DFT results

Formula	Symmetry	Case	Theory	Remark	Result
zinc-blende ZnS	-	diffusion of Zn-site Al via Zn vacancies, singly negative	r2SCAN	this method missed its lab check	migration energy barrier for 3D percolation 1.51 eV
Pt2RhIn	P4/mmm	-	r2SCAN	-	bare conduction-electron plasma energy Ep 5.90 eV; lowest of the three principal unscreened plasma energies 5.36 eV; first (lowest) plasmon energy 22.60 eV; plasmonic figure of merit −ε′/ε″ at 633 nm 0.05; percentage of solar radiation absorbed by an opaque slab 35 %; luminous transmittance of a 10 nm thick film 17 %
MgRe2N4	Pnnm	-	HSE06	-	theoretical smallest direct gap 2.64 eV; theoretical Eg (with SOC) 0.82 eV
rhombohedral Li₂NaInCl₆	R3, No. 146	-	PET-OMat-S (machine-learned potential)	-	lowest optical phonon frequency at Γ (imaginary shown as negative) 76.46 cm^-1
hexagonal GdCuO₂	P6₃/mmc, No. 194	-	r2SCAN	-	Gd phonon band center 128 cm^-1; Cu phonon band center 161 cm^-1; O phonon band center 423 cm^-1
Ir2Si on Si(001), with segregated S	-	-	r2SCAN	-	interfacial energy σ -0.06 J m-2
Ge3Sb2O9	P63/m	O vacancy	HSE06	From another starting structure this defect rearranged the whole cell, so a lower form exists, its energies are upper limits, and its levels may be wrong	trap level Et − Ev (0/-) 3.69 eV; trap depth Ec − Et (0/-) 0.78 eV; trap level Et − Ev (-/2-) 3.84 eV; trap depth Ec − Et (-/2-) 0.64 eV
β-WB	Cmcm	dilute Cu solute	r2SCAN	it replaces W	dissolution enthalpy under solute-saturated conditions 0.97 eV; solute relaxation volume -2.0 Å³ per solute atom
TiVTa2O8	Imm2	-	PBEsol	-	formation energy referenced to the I41md phases of TiTaO₄ and VTaO₄ -7.840 meV/atom; Poisson's ratio (Voigt–Reuss–Hill average) 0.305; isotropic aggregate VP 6.993 km/s; S-wave velocity of the polycrystalline material 3.705 km/s; Debye temperature derived from elastic moduli 554.3 K
FeZr2Ga2	P4/mbm	on the lattice of FeTi2Ga2	optB88-vdW	-	theoretical electronic band gap 0.00 eV
monoclinic Rb₂CeAcS₄	P2/m, No. 10	-	r2SCAN+rVV10	-	magnetization M 0.12 μB/atom
orthorhombic ZnNiPt₂O₆	Cmmm, No. 65	temp. 300 K	r2SCAN+U	-	cubic-to-harmonic force ratio in percent at classical thermal displacements 12; percent 4-phonon contribution to τ⁻¹ of heat-carrying phonons 13; tunnelling contribution as a percentage of thermal conductivity 1